| Formula | Symmetry | Case | Method | Remark | Result |
|---|---|---|---|---|---|
| Zr₅Ni₂Rh | I4/mcm, #140 | - | r²SCAN | - | unscreened free-carrier plasma energy ħω_p 2.02 eV; minimum principal-axis bare plasma energy ħω_p,min 1.83 eV; energy of the lowest-lying plasmon 16.41 eV; localized surface plasmon resonance quality factor −ε1/ε2 at 633 nm 0.14; solar-weighted absorptance of an optically thick sample 38 %; daylight transmittance of a 10 nm film 22 % |
| ordered NaI₀.₂Cl₀.₈ | I4/m, #87 | - | r2SCAN+rVV10 | - | average Na Bader charge 0.88 e; average I Bader charge -0.82 e; average Cl Bader charge -0.89 e |
| AgCd₂AlSe₄ | I4̄2m, #121 | neutral Cd vacancy, Cd-rich | r2SCAN+rVV10 | - | defect formation energy 3.30 eV |
| SrAg2SiS4 | I222 | - | r²SCAN | signs depend on the cell's orientation | piezoelectric tensor component e14 -0.16 C/m²; piezoelectric tensor component e25 -0.01 C/m²; piezoelectric tensor component e36 -0.12 C/m² |
| ZrSnSe₄ | P2/m, #10 | - | rev-vdW-DF2 | - | formation energy -0.80 eV per atom |
| Mg3Ag3Zn8 | Pm-3m | no spin | r²SCAN | - | theoretical density 6.04 g cm⁻³; atomization energy per atom 1.78 eV per atom; D(EF) 0.249 per eV per atom |
| Rb₃Dy₂BiTe₆ | C2/m, #12 | - | r2SCAN+rVV10 | 4f levels left out | E_above_hull 3 meV per atom; theoretical density 5.79 g cm⁻³ |
| YGa | Pm3̄m, #221 | - | r²SCAN | - | Y 4d contribution to N(EF) in states per eV per Y atom 0.45; Ga 4s contribution to N(EF) in states per eV per Ga atom 0.057; Ga 4p contribution to N(EF) in states per eV per Ga atom 0.21 |